Simulation summary

r²SCAN run on Fr3Pt2O4 (Cmcm, no. 63) finished: mean Bader charge (Fr) = 0.84 e, mean Bader charge (Pt) = 0.82 e, mean Bader charge (O) = -1.04 e
r²SCAN run on Mn2FeIr9 (P4/mmm, no. 123) finished: mean Bader charge (Mn) = 1.03 e, mean Bader charge (Fe) = 0.91 e, mean Bader charge (Ir) = -0.33 e